Calculated properties

r2SCAN+D3(BJ) gives Hf1 Se2 Sn1 Te2 in No. 6 a volume of the unit cell (6 atoms) of 177.1 Å³ and a volume per atom of 29.51 Å³.
PET-OMAD-S (machine-learned potential) gives HfTa2C3 in P21/m a cell volume V (12 atoms) of 135.6 Å³.
hybrid DFT (HSE06) predicts that Cd1 Cs2 Se3 Sn1 Te1 in No. 35 has a unit-cell volume of 1162 Å³ and a number of formula units Z of 4.
PET-OMAD-S (machine-learned potential) gives Ga1 La4 Mg3 in No. 166 a unit cell volume (hexagonal axes, Z = 3) of 686.4 Å³.
WC predicts that Hg1 Li2 Se4 Si1 in No. 121 has a unit cell volume of 376.9 Å³ and a number of atoms in the cell of 16.
DFT (r2SCAN) gives Ca3 Mg1 in No. 221 a cell volume V (Z = 1) of 147.1 Å³ and a volume per atom of 36.78 Å³.
GFN1-xTB (tight binding) predicts that zinc-blende SiGe in No. 216 has a volume of the conventional unit cell (8 atoms) of 185.2 Å³.
hybrid DFT (HSE06) gives Ga2 Se1 Te3 Zn1 in No. 5 a unit cell volume (Z = 4) of 818.7 Å³.
DFT (r2SCAN) predicts that NaNiO2 in P21/c has a unit-cell volume of 78.08 Å³, a number of formula units Z of 2 and a volume per atom of 9.760 Å³.
DFT (r2SCAN) gives Fe2 Mg2 Y1 in No. 139 a conventional cell volume (Z = 2) of 198.1 Å³.
DFT (r2SCAN) gives Be2 Se3 Zn1 in No. 9 a volume of the unit cell (24 atoms) of 453.6 Å³.
DFT (PBE) gives B4 Ni5 Ta6 in No. 44 a unit cell volume of 363.9 Å³ and a number of formula units Z of 2.
vdW-DF-cx gives N1 Tb1 in No. 225 a cell volume of 117.6 Å³, a number of formula units Z of 4 and a volume per atom of 14.70 Å³.
DFT (PBE) gives briartite (Cu2FeGeS4) a unit cell volume (Z = 2) of 300.0 Å³.
DFT (PBEsol) predicts that Hf1 Mg4 O8 Sn1 in No. 10 has a cell volume of 156.5 Å³, a number of atoms in the cell of 14 and a volume per atom of 11.18 Å³.
DFT (PBEsol) predicts that CsKZn2As2 in P-3m1 has a unit-cell volume (6 atoms) of 166.5 Å³.
DFT (r2SCAN) predicts that Au1 O2 Sc1 in No. 166 has a unit cell volume (hexagonal axes) of 165.6 Å³ and a number of formula units Z of 3.
r2SCAN+D3(BJ) gives Cu1 S3 Sn1 in No. 148 a cell volume (hexagonal axes, Z = 6) of 620.0 Å³.
DFT (r2SCAN) gives La3Ir2Ga3 in Cmcm a unit cell volume of 737.0 Å³ and a number of formula units Z of 4.
HSEsol gives O21 Se6 Sr4 V2 in No. 43 a conventional cell volume of 3876 Å³ and a number of formula units Z of 8.
SevenNet-l3i5 (machine-learned potential) predicts that Al2 Ru1 in No. 123 has a cell volume of 51.11 Å³ and a number of formula units Z of 1.
DFT (PBEsol) predicts that Ag4 Au5 Zn1 in No. 123 has a conventional cell volume (10 atoms) of 164.8 Å³.
DFT (r2SCAN) predicts that B1 S3 Sc1 in No. 62 has a cell volume of 382.4 Å³ and a number of atoms in the cell of 20.
DFT (r2SCAN) predicts that Au2 Ca1 Pt1 Si1 in No. 129 has a unit cell volume of 199.5 Å³, a number of formula units Z of 2 and a volume per atom of 19.95 Å³.
DFT (r2SCAN) gives RbHfF5 in Cmce a unit cell volume of 835.5 Å³ and a number of atoms in the cell of 56.
PET-MAD-S 1.6 (machine-learned potential) predicts that Cd2 Cs1 P2 Rb1 in No. 99 has a unit cell volume of 172.9 Å³ and a number of formula units Z of 1.
PBE+D3(BJ) gives zinc-blende GaAs in No. 216 a unit cell volume of 183.1 Å³, a number of formula units Z of 4 and a volume per atom of 22.89 Å³.
r2SCAN+rVV10 predicts that P6 Se18 Zn4 in No. 12 has a cell volume (56 atoms) of 1434 Å³.
PET-OMat-S (machine-learned potential) predicts that Cr1 Ir3 in No. 59 has a cell volume V of 110.2 Å³ and a number of atoms in the cell of 8.
DFT (r2SCAN) predicts that Mg1 Sc4 Sn4 Zn3 in No. 44 has a unit cell volume of 489.5 Å³ and a number of formula units Z of 2.
mBEEF gives O1 S1 Zn2 in No. 59 a cell volume V (Z = 2) of 110.5 Å³ and a volume per atom of 13.82 Å³.
MACE-MPA-0 (machine-learned potential) predicts that Ga2AlNP2 in P3m1 has a cell volume (6 atoms) of 106.8 Å³.